We ran HSE06 hybrid DFT on an aluminum substitutional on yttrium complexed with a hafnium substitutional on yttrium in cubic yttrium oxide and found that its M_tot (q = +2) is 1 μ_B, its M_tot (q = +1) is 0 μ_B, its M_tot (q = 0) is 1 μ_B and its M_tot (q = -1) is 0 μ_B.